## Hf2AlSn (P21/m)
r²SCAN results
absorptive part of the interband relative permittivity at 0.5 eV: 34
absorptive part of the interband relative permittivity at 0.75 eV: 25
absorptive part of the interband relative permittivity at 1 eV: 23
absorptive part of the interband relative permittivity at 1.25 eV: 19
absorptive part of the interband relative permittivity at 1.5 eV: 20
absorptive part of the interband relative permittivity at 2 eV: 19

## BaMgCu2 (R-3m)
HSE06 results
lowest Γ-point phonon frequency excluding acoustic modes (imaginary reported as negative): 61.73 cm⁻¹

## CoNbAlSi glass (atomic ratio Co:Nb:Al:Si = 58:18:7:17)
r²SCAN results
remark: a learned potential made the glass; some cells are partly ordered; this method failed its lab check
lattice thermal conductivity at room temperature: 0.79 W/m·K

## orthorhombic AlBiO$_{3}$ (Pmc2$_{1}$)
r²SCAN results
remark: signs depend on the cell's orientation
electronic term of the EO tensor element r$_{51}$: 0.00 pm/V
electronic term of the EO tensor element r$_{33}$: 1.05 pm/V
electronic term of the EO tensor element r$_{42}$: 1.43 pm/V
electronic term of the EO tensor element r$_{23}$: 1.40 pm/V
electronic term of the EO tensor element r$_{13}$: 0.00 pm/V

## I4/mmm WSi2(001) on P21/c La2SiO5(100), fit 2
r²SCAN+rVV10 with HSE06 band edges results
remark: this method failed a lab check: a barrier's change between two metals on one substrate
φ$_{Bn}$: 1.95 eV
φ$_{Bp}$: 4.29 eV

## trigonal SrGeTeO$_{6}$ (P312), H interstitial ($\mathrm{H_{i}}$)
r²SCAN with HSE06 band edges results
ZPL position for hole capture by a center of charge -1: 4.00 eV
lattice relaxation energy for hole capture by the -1 charge state: 1.23 eV
⟨ħω⟩ (h⁺ capture, initial q = -1): 55 meV
lower bound on the Huang–Rhys factor S for hole capture in charge state -1: 22.2
classical barrier height E$_{b}$ for nonradiative h⁺ capture at q = -1: 1.56 eV
peak photon energy emitted if hole capture by the -1 charge state is radiative: 2.77 eV

## monoclinic SnHgAg$_{2}$S$_{3}$Se (Pm)
MS0 results
reflectivity R(λ = 589 nm): 20.90 %
k (589 nm): 0.608
refractive index at 193 nm: 1.987
k (193 nm): 1.593

## amorphous C94Si6 at 2.103 g/cm³
r²SCAN+rVV10 results
remark: a learned potential made the glass; this method failed its lab check; its conductivities tend to be low
diffuson thermal conductivity (Allen-Feldman) at room temperature: 1.47 W/m·K
thermal diffusivity coefficient at room temperature: 0.892 mm²/s

## tetragonal Zn$_{6}$ScY (P4/mmm)
r²SCAN results
number of 4d electrons per yttrium atom in filled states: 3.4
centroid of the occupied Y 4d PDOS (E$_{F}$ = 0): -2.53 eV
number of 3d electrons per scandium atom in filled states: 2.6
centroid of the occupied Sc 3d PDOS (E$_{F}$ = 0): -2.21 eV
number of 3d electrons per zinc atom in filled states: 10
centroid of the occupied Zn 3d PDOS (E$_{F}$ = 0): -7.79 eV

## hexagonal SnTi$_{6}$Sb$_{2}$ (P$\bar{6}$2m), (10$\bar{1}$0) face, 6.2 Å film
r²SCAN+SOC results
electronic density of states near the Fermi level (within about 0.2 eV): 1.613 states/eV per atom

## cubic ordered Mg$_{0.125}$Cd$_{0.875}$Te (F$\bar{4}$3m)
r²SCAN+rVV10 results
electric field gradient (EFG) V$_{zz}$ at magnesium nuclei: 0.00 ×10²¹ V/m²

## tetragonal GaReSi (P4/nmm), electron carriers
r²SCAN+SOC results
remark: The undoped crystal's own electrons and holes change the coefficient by 10 μV/K or more up to 10¹⁸ per cm³ at 300 K, up to 10¹⁹ at 600 K and up to 10²⁰ at 900 K, and the second set's often at heavier doping and lower temperature too. Those values hang on the gap, and on giving electrons and holes the same relaxation time. HSE06 gives these bands a gap of 0.63 eV
absolute Seebeck coefficient S(T = 600 K) at doping level N = 1e+19 cm⁻³: -233 μV/K
absolute Seebeck coefficient S(T = 600 K) at doping level N = 1e+20 cm⁻³: -258 μV/K
absolute Seebeck coefficient S(T = 600 K) at doping level N = 1e+21 cm⁻³: -102 μV/K

## orthorhombic PuCsF$_{4}$ (Pnma)
r²SCAN+U results
NN Pu–F separation: 2.28 angstrom
NN Cs–F separation: 2.84 angstrom

## tetragonal Cd$_{2}$Hg$_{2}$MgTe$_{5}$ (I$\bar{4}$m2)
HSE06+SOC results
intrinsic carrier density at 600 K: 5.1e+15 cm⁻³
intrinsic carrier density at 900 K: 1.3e+17 cm⁻³

## Ba3PdSn2O9 (P-3m1)
r²SCAN results
bulk elastic modulus: 155 GPa

## tetragonal TiCdLi$_{2}$O$_{4}$ (I$\bar{4}$2m)
HSE06 results
E$_{form}$: -2.3 eV/atom